Simulation summary

formula	symmetry	theory	result
BaSe	Cmcm, orthorhombic	r2SCAN+rVV10	magnetic moment 0.00 Bohr magnetons per atom
La3Ni6Ga2	Im-3m, cubic	r²SCAN	enthalpy of formation -0.40 eV/atom